Calculated properties

Calculations on cinnabar-phase mercuric selenide with GGA-PBE yield a unit cell volume of 142.5 Å³ and a number of atoms in the cell of 6.
Calculations on Cu2 Ni1 Zn1 (space group P4/mmm) with GGA-PBEsol yield a unit cell volume of 45.74 Å³ and a number of formula units Z of 1.